Simulation summary

We ran r2SCAN+rVV10 on amorphous In42Sn27Ge18Zr13 oxide (remark: a learned potential made the glass; this method failed its lab check; its conductivities tend to be low) and found that its Allen–Feldman thermal conductivity κAF at T = 600 K is 0.887 W/(m K).